Computed values

InAl4As3Sb2 (space group Imm2); PET-OMAD-S (machine-learned potential); volume per atom 26.3 A^3/atom
NbVW (space group P-3m1); r2SCAN meta-GGA; frequency of the lowest Γ-point optical mode (negative values denote imaginary frequencies) 136.6 cm⁻¹
Nb3SI3Cl4 (space group P3m1); HSE06 hybrid DFT; calculated energy gap 1.62 eV
K2Tl2SeS3 (space group Fmm2); r2SCAN meta-GGA; mean nearest-neighbour (NN) distance of sulfur for a coordination number of 2 2.579 Å
ZnCr2O4(100) covered by AlGaAs2(001) [zincblende (100)]; r²SCAN+rVV10; shortest interatomic distance across the interface 1.90 Å; interface dipole potential -0.81 eV
MgIn2GeO6 (space group R-3); HSE06 hybrid DFT; calculated direct band gap 3.742 eV
HoAl3 (space group P63/mmc); r2SCAN meta-GGA; E_form -0.46 eV atom⁻¹
Sc2Mo2C3 (space group C2/m); r2SCAN meta-GGA; D(E_F) 0.26 per eV per atom
MgGa2SiAs4 (space group I-42m); r2SCAN meta-GGA; phonon contribution to the Helmholtz free energy (T = 50 K) 38 meV/atom; phonon contribution to the Helmholtz free energy (T = 100 K) 34 meV/atom; phonon contribution to the Helmholtz free energy (T = 200 K) 18 meV/atom; phonon contribution to the Helmholtz free energy (T = 298 K) -9 meV/atom; phonon contribution to the Helmholtz free energy (T = 600 K) -132 meV/atom; phonon contribution to the Helmholtz free energy (T = 1000 K) -355 meV/atom
LuB2C2 (space group I4/mcm); PET-MAD-S 1.6 (machine-learned potential); frequency of the lowest Γ-point optical mode (negative values denote imaginary frequencies) 98.50 cm⁻¹
CsBeF3 (space group P212121); PET-MAD-S 1.6 (machine-learned potential) (remark: doubtful); compression modulus 21 GPa
SrCa3GeSi3 (space group Pmm2); r2SCAN meta-GGA; bare conduction-electron plasma energy E_p 2.50 eV; lowest of the three principal unscreened plasma energies 1.68 eV; lowest bulk plasmon energy 12.80 eV; opaque-surface solar absorptance α_sol 63 %; luminous transmittance of a 10 nm thick film 33 %; spectral extent of optical hyperbolicity 0.02 eV
C30H28Co2N6O10 (space group P-1); r²SCAN+rVV10; N 2p electron count per atom (filled states) 3.6; occupied N 2p band center relative to the valence band maximum -6.09 eV; H 1s electron count per atom (filled states) 0.6; occupied H 1s band center relative to the valence band maximum -7.23 eV; Co 3d electron count per atom (filled states) 7.2; occupied Co 3d band center relative to the valence band maximum -1.73 eV
CsAuP2S7 (space group C2/c); r²SCAN+rVV10; occupied S 3p band center relative to the valence band maximum -2.28 eV
CuZnCr4S8 (space group F-43m); r2SCAN meta-GGA; phonon contribution to the Helmholtz free energy (T = 50 K) 44 meV/atom; phonon contribution to the Helmholtz free energy (T = 100 K) 42 meV/atom; phonon contribution to the Helmholtz free energy (T = 200 K) 30 meV/atom; phonon contribution to the Helmholtz free energy (T = 298 K) 9 meV/atom; phonon contribution to the Helmholtz free energy (T = 600 K) -98 meV/atom; phonon contribution to the Helmholtz free energy (T = 1000 K) -298 meV/atom
Cs6SrCl8 (space group R-3); r²SCAN+rVV10; V_zz at the Cs nucleus 3.28 ×10²¹ V/m²; Cs-site field-gradient asymmetry parameter 0.54; size of the Cs NMR quadrupolar coupling C_Q 0.272 MHz; highest pure quadrupole resonance frequency of cesium 0.057 MHz; V_zz at the Sr nucleus 0.63 ×10²¹ V/m²; Sr-site field-gradient asymmetry parameter 0.00
LaPdCuP2 (space group I-4m2); r2SCAN meta-GGA; Cu 3d electron count per atom (filled states) 9.7; Cu 3d-band center vs. E_F (occupied states) -3.80 eV; P 3p electron count per atom (filled states) 3.7; P 3p-band center vs. E_F (occupied states) -4.81 eV
Ag2Cr3NbS8 (space group P2/m); r2SCAN meta-GGA; ΔE_hull 38 meV/atom; E_coh per atom 4.14 eV atom⁻¹; mass per unit volume 4.41 g/cm3
Sn3Ge8Pb (space group P3m1); GFN1-xTB (tight binding); frequency of the lowest Γ-point optical mode (negative values denote imaginary frequencies) 22.71 cm⁻¹
Lu2Sc6CrN9 (space group R-3); HSE06 hybrid DFT; largest atomic magnetic moment 2.60 μB; saturation magnetization 0.00 T
CaYAgAu (space group F-43m); r2SCAN meta-GGA; Im ε_inter at ħω = 0.5 eV 75; Im ε_inter at ħω = 0.75 eV 21; Im ε_inter at ħω = 1 eV 8.8; Im ε_inter at ħω = 1.25 eV 4.7; Im ε_inter at ħω = 1.5 eV 3.9; Im ε_inter at ħω = 2 eV 3.6
cubic ZnIn2S4 (space group Fd-3m); r2SCAN meta-GGA; wavenumber shift per unit pressure of the highest-lying mode 7.0 cm-1/GPa; mode Grüneisen parameter of the highest-frequency phonon 1.54; smallest Gruneisen parameter of phonon modes at 50 cm-1 and above -0.6; incompressibility 79 GPa
CoGaAl (space group I4/mmm); r2SCAN meta-GGA; largest atomic magnetic moment 0.60 μB; saturation magnetization 0.00 T; modulus of the electron spin polarization P(E_F) 0.00 %; energy of the lowest non-ferromagnetic order relative to the ferromagnetic state -9 meV per magnetic atom
Ag2PdF5 (space group Immm); HSE06 hybrid DFT; calculated minimum direct band gap 2.42 eV
MoSiC2 (space group P63mc); r2SCAN meta-GGA; E_form 0.14 eV atom⁻¹
Pb5Zr4TiO15 (space group Cm), lead-on-zirconium antisite, site 2a at 0.45 0 0.11; r²SCAN with HSE06 band edges (remark: further charges may be stable); ZPL of the conduction-band-to-defect transition (initial charge state -1) 2.16 eV; relaxation energy for electron capture in charge state -1 1.12 eV; average phonon energy for electron capture in charge state -1 61 meV; classical barrier for nonradiative electron capture in the -1 charge state 0.24 eV; peak photon energy emitted if electron capture by the -1 charge state is radiative 1.04 eV; luminescence band width at 300 K for capture of an electron by the defect with charge -1 0.68 eV
TmNi2B2C (space group I4/mmm); r2SCAN meta-GGA; CIE L* 76; a* 4; b* value 0.00; chroma (C*_ab) 4
TaSn4Se10 (space group P-3m1); r²SCAN-L; density of states within about 0.4 eV of the Fermi energy 0.205 states/eV per atom
Nb5Bi (space group Cmmm), (130) surface, ending in half a plane of Nb over Nb and Nb2Bi; r2SCAN meta-GGA; out-of-plane displacement of outer niobium atoms (positive away from the slab centre) -0.18 Å
ScCuZn3 (space group P21/m); r2SCAN meta-GGA; smallest zinc–zinc separation d_min 2.46 Å; Cu–Zn nearest-neighbor distance 2.48 Å; Sc–Zn nearest-neighbor distance 2.81 Å
GeSi4As (space group R-3m); r²SCAN+D4; calculated energy gap 0.38 eV
BaGeP2 (space group I-42d); r²SCAN+rVV10; phonon contribution to the Helmholtz free energy (T = 50 K) 34 meV/atom; phonon contribution to the Helmholtz free energy (T = 100 K) 30 meV/atom; phonon contribution to the Helmholtz free energy (T = 200 K) 10 meV/atom; phonon contribution to the Helmholtz free energy (T = 298 K) -20 meV/atom; phonon contribution to the Helmholtz free energy (T = 600 K) -154 meV/atom; phonon contribution to the Helmholtz free energy (T = 1000 K) -391 meV/atom